Computed values

compound & symmetry & theory & volume of the conventional unit cell [Å³] & number of atoms in the cell \\
\hline
Ni$_{4}$RhW & F$\bar{4}$3m & HISS & 272.4 & 24 \\